First-principles data

MgZn2Te3 (#8); r2SCAN meta-GGA; E_form -0.71 eV/atom